Computed values

[DFT (r2SCAN)] orthorhombic Fe14CoNi intermetallic (No. 65): energy above hull = 5 meV/atom, cohesive energy = 4.72 eV/atom, states at Fermi level = 0.52 per eV per atom, unenhanced Sommerfeld coefficient = 19.5 mJ/(mol K²), density = 8.05 g/cm³
[DFT (r2SCAN)] tetragonal Ti5Fe4Zn intermetallic (No. 123): energy above hull = 17 meV/atom, cohesive energy = 4.57 eV/atom, states at Fermi level = 0.35 per eV per atom, unenhanced Sommerfeld coefficient = 8.2 mJ/(mol K²), density = 6.56 g/cm³
[DFT (r2SCAN)] Sr2IrPt3Si4 (P-4m2): energy above hull = 30 meV/atom, cohesive energy = 5.61 eV/atom, states at Fermi level = 0.35 per eV per atom, unenhanced Sommerfeld coefficient = 8.2 mJ/(mol K²), density = 9.84 g/cm³, formation energy with spin-orbit coupling = -0.951 eV/atom
[DFT (r2SCAN)] monoclinic FeCo4Ga intermetallic (No. 12): energy above hull = 55 meV/atom, cohesive energy = 4.52 eV/atom, states at Fermi level = 0.68 per eV per atom, unenhanced Sommerfeld coefficient = 9.66 mJ/(mol K²), density = 8.71 g/cm³
[DFT (r2SCAN)] tetragonal LaCrGa5 intermetallic (No. 123): energy above hull = 132 meV/atom, cohesive energy = 3.39 eV/atom, states at Fermi level = 0.33 per eV per atom, unenhanced Sommerfeld coefficient = 5.46 mJ/(mol K²), density = 6.37 g/cm³
[DFT (r2SCAN)] orthorhombic LaIrGeSi (No. 63): energy above hull = 0.0 meV/atom, cohesive energy = 5.91 eV/atom, states at Fermi level = 0.45 per eV per atom, unenhanced Sommerfeld coefficient = 4.28 mJ/(mol K²), density = 8.93 g/cm³, formation energy with spin-orbit coupling = -1.007 eV/atom
[DFT (r2SCAN)] HfCu2Ga3 (Cmmm): energy above hull = 85 meV/atom, cohesive energy = 4.02 eV/atom, states at Fermi level = 0.31 per eV per atom, unenhanced Sommerfeld coefficient = 4.38 mJ/(mol K²), density = 9.53 g/cm³, formation energy with spin-orbit coupling = -0.239 eV/atom
[DFT (r2SCAN)] cubic Ta3Co20B6 (tantalum cobalt boride) (No. 225): energy above hull = 33 meV/atom, cohesive energy = 5.59 eV/atom, states at Fermi level = 0.65 per eV per atom, unenhanced Sommerfeld coefficient = 44.4 mJ/(mol K²), density = 10.21 g/cm³, formation energy with spin-orbit coupling = -0.229 eV/atom
[DFT (r2SCAN)] monoclinic PdPt2Te4 (palladium platinum telluride) (No. 12): energy above hull = 78 meV/atom, cohesive energy = 3.85 eV/atom, states at Fermi level = 0.36 per eV per atom, unenhanced Sommerfeld coefficient = 5.88 mJ/(mol K²), density = 9.89 g/cm³, formation energy with spin-orbit coupling = -0.312 eV/atom
[DFT (r2SCAN)] tetragonal Zr2MnAu intermetallic (No. 123): energy above hull = 63 meV/atom, cohesive energy = 4.83 eV/atom, states at Fermi level = 0.62 per eV per atom, unenhanced Sommerfeld coefficient = 5.84 mJ/(mol K²), density = 9.32 g/cm³, formation energy with spin-orbit coupling = -0.337 eV/atom
[DFT (r2SCAN)] Ni3RuAl4 (P4/mmm): energy above hull = 32 meV/atom, cohesive energy = 5.02 eV/atom, states at Fermi level = 0.41 per eV per atom, unenhanced Sommerfeld coefficient = 7.68 mJ/(mol K²), density = 6.56 g/cm³
[DFT (r2SCAN)] cubic WZn7 intermetallic (No. 225): energy above hull = 60 meV/atom, cohesive energy = 2.22 eV/atom, states at Fermi level = 0.24 per eV per atom, unenhanced Sommerfeld coefficient = 4.56 mJ/(mol K²), density = 9.34 g/cm³, formation energy with spin-orbit coupling = 0.066 eV/atom
[DFT (r2SCAN)] tetragonal Fe2Sc3B2N3 (No. 139): energy above hull = 111 meV/atom, cohesive energy = 6.13 eV/atom, states at Fermi level = 0.25 per eV per atom, unenhanced Sommerfeld coefficient = 5.8 mJ/(mol K²), density = 4.95 g/cm³
[DFT (r2SCAN)] triclinic Au4In2Ge (gold indium germanide) (No. 2): energy above hull = 60 meV/atom, cohesive energy = 3.30 eV/atom, states at Fermi level = 0.34 per eV per atom, unenhanced Sommerfeld coefficient = 5.53 mJ/(mol K²), density = 12.27 g/cm³, formation energy with spin-orbit coupling = -0.106 eV/atom
[DFT (r2SCAN)] rhombohedral Y8Ge3AsS4 (No. 166): energy above hull = 17 meV/atom, cohesive energy = 5.51 eV/atom, states at Fermi level = 0.16 per eV per atom, unenhanced Sommerfeld coefficient = 6.1 mJ/(mol K²), density = 5.00 g/cm³
[DFT (r2SCAN)] cubic La4PdIn intermetallic (No. 216): energy above hull = 17 meV/atom, cohesive energy = 4.23 eV/atom, states at Fermi level = 0.96 per eV per atom, unenhanced Sommerfeld coefficient = 13.62 mJ/(mol K²), density = 6.85 g/cm³
[DFT (r2SCAN)] orthorhombic Y3Mg9Ag2 intermetallic (No. 71): energy above hull = 65 meV/atom, cohesive energy = 2.49 eV/atom, states at Fermi level = 0.65 per eV per atom, unenhanced Sommerfeld coefficient = 21.6 mJ/(mol K²), density = 3.49 g/cm³
[DFT (r2SCAN)] monoclinic Y6Pt2C (yttrium platinum carbide) (No. 14): energy above hull = 13 meV/atom, cohesive energy = 5.65 eV/atom, states at Fermi level = 0.92 per eV per atom, unenhanced Sommerfeld coefficient = 19.44 mJ/(mol K²), density = 6.97 g/cm³, formation energy with spin-orbit coupling = -0.788 eV/atom
[DFT (r2SCAN)] tetragonal AgCu2SbS4 (No. 121): energy above hull = 18 meV/atom, cohesive energy = 3.39 eV/atom, states at Fermi level = 0.003 per eV per atom, unenhanced Sommerfeld coefficient = 0.056 mJ/(mol K²), density = 4.83 g/cm³, formation energy with spin-orbit coupling = -0.261 eV/atom
[DFT (r2SCAN)] tetragonal YCoRuP2 (yttrium cobalt ruthenium phosphide) (No. 119): energy above hull = 62 meV/atom, cohesive energy = 5.40 eV/atom, states at Fermi level = 0.41 per eV per atom, unenhanced Sommerfeld coefficient = 4.90 mJ/(mol K²), density = 7.11 g/cm³
[DFT (r2SCAN)] Ba3CaZn4 (P4/mmm): energy above hull = 58 meV/atom, cohesive energy = 1.93 eV/atom, states at Fermi level = 0.77 per eV per atom, unenhanced Sommerfeld coefficient = 14.48 mJ/(mol K²), density = 4.73 g/cm³
[DFT (r2SCAN)] hexagonal strontium (Sr) (No. 194): energy above hull = 0.0 meV/atom, cohesive energy = 1.81 eV/atom, states at Fermi level = 1.17 per eV per atom, unenhanced Sommerfeld coefficient = 2.75 mJ/(mol K²), density = 2.56 g/cm³ [experiment: Sr (Fm-3m): cohesive energy 39.1 kcal/mol (298 K), Sommerfeld coefficient 3.64 mJ/(mol K²) (rough value, low-temperature heat capacity), density 2.54 g/cm³ (given as specific gravity)]
[DFT (r2SCAN)] orthorhombic Li2Sr2Ge3 (lithium strontium germanide) (No. 63): energy above hull = 17 meV/atom, cohesive energy = 3.20 eV/atom, states at Fermi level = 0.39 per eV per atom, unenhanced Sommerfeld coefficient = 6.44 mJ/(mol K²), density = 4.13 g/cm³
[DFT (r2SCAN)] hexagonal LaNi5Sn intermetallic (No. 194): energy above hull = 23 meV/atom, cohesive energy = 4.64 eV/atom, states at Fermi level = 0.69 per eV per atom, unenhanced Sommerfeld coefficient = 11.41 mJ/(mol K²), density = 8.86 g/cm³, formation energy with spin-orbit coupling = -0.285 eV/atom
[r2SCAN+rVV10] monoclinic MnTa2Se6 (manganese tantalum selenide) (No. 12): energy above hull = 30 meV/atom, cohesive energy = 4.87 eV/atom, states at Fermi level = 0.40 per eV per atom, unenhanced Sommerfeld coefficient = 8.37 mJ/(mol K²), density = 7.49 g/cm³, formation energy with spin-orbit coupling = -0.827 eV/atom
[DFT (r2SCAN)] orthorhombic Y2CuGaGe2 (yttrium copper gallium germanide) (No. 25): energy above hull = 0.0 meV/atom, cohesive energy = 4.56 eV/atom, states at Fermi level = 0.38 per eV per atom, unenhanced Sommerfeld coefficient = 5.40 mJ/(mol K²), density = 6.33 g/cm³
[DFT (r2SCAN)] orthorhombic LaMnSe3 (lanthanum manganese selenide) (No. 62): energy above hull = 42 meV/atom, cohesive energy = 4.49 eV/atom, states at Fermi level = 0.31 per eV per atom, unenhanced Sommerfeld coefficient = 3.70 mJ/(mol K²), density = 6.16 g/cm³
[DFT (r2SCAN)] cubic Sr8Rh5 intermetallic (No. 221): energy above hull = 113 meV/atom, cohesive energy = 3.30 eV/atom, states at Fermi level = 0.84 per eV per atom, unenhanced Sommerfeld coefficient = 25.7 mJ/(mol K²), density = 5.29 g/cm³
[DFT (r2SCAN)] hexagonal Mg4RhPtIn2 intermetallic (No. 187): energy above hull = 23 meV/atom, cohesive energy = 3.35 eV/atom, states at Fermi level = 0.47 per eV per atom, unenhanced Sommerfeld coefficient = 8.88 mJ/(mol K²), density = 6.68 g/cm³, formation energy with spin-orbit coupling = -0.501 eV/atom
[DFT (r2SCAN)] tetragonal ThCu2Ge2 (thorium copper germanide) (No. 139): energy above hull = 0.0 meV/atom, cohesive energy = 4.81 eV/atom, states at Fermi level = 0.31 per eV per atom, unenhanced Sommerfeld coefficient = 3.65 mJ/(mol K²), density = 9.55 g/cm³, formation energy with spin-orbit coupling = -0.514 eV/atom
[DFT (r2SCAN)] orthorhombic ScFeRu intermetallic (No. 74): energy above hull = 34 meV/atom, cohesive energy = 5.33 eV/atom, states at Fermi level = 0.63 per eV per atom, unenhanced Sommerfeld coefficient = 4.47 mJ/(mol K²), density = 7.18 g/cm³
[DFT (r2SCAN)] tetragonal La2TiPt3Si4 (lanthanum titanium platinum silicide) (No. 115): energy above hull = 12 meV/atom, cohesive energy = 5.95 eV/atom, states at Fermi level = 0.37 per eV per atom, unenhanced Sommerfeld coefficient = 8.8 mJ/(mol K²), density = 9.12 g/cm³, formation energy with spin-orbit coupling = -1.120 eV/atom